Computed values

1. tetragonal Zr2TiNbO (P4/mmm): r2SCAN EFG Vzz (O) -2.17 ×10²¹ V/m², O-site field-gradient asymmetry parameter 0.00, size of the O NMR quadrupolar coupling CQ 1.34 MHz, frequency of the uppermost O NQR line 0.403 MHz
2. trigonal Ba3SSe2 (P-3m1): PBEsol0 calculated direct band gap 3.674 eV
3. monoclinic KVTeO5 (P21/c): r2SCAN K/G 1.56, P-wave velocity VP 3.94 km s⁻¹, speed of sound (transverse waves) 2.32 km s⁻¹, average sound velocity 2.57 km s⁻¹, Debye temperature TD 307 K, minimal lattice thermal conductivity (k_min) 0.77 W/mK
4. tetragonal Nb5MoSn2 (P-4m2): PET-OMAD-S (machine-learned potential) softest optical mode frequency at q = 0 (negative if unstable) 94.35 1/cm
5. rhombohedral VCrC2 (R-3m): r2SCAN NN Cr–C separation 2.07 Å, NN V–C separation 2.07 Å
6. CoRh4Ge2 (R-3m): r2SCAN resistivity–mean free path product along the worst axis 42.2 ×10⁻¹⁶ Ω m²
7. tetragonal BeSnN2 (I-42d): r2SCAN square of the largest thickness-shear coupling factor k 0.4 %, largest effective transverse piezoelectric coefficient of a clamped film 0.41 C m⁻², highest piezoelectric harvester figure of merit 1.6 GPa
8. Ta5Ru (Cmmm): PET-MAD-S 1.6 (machine-learned potential) mean atomic volume 17.1 Å3/atom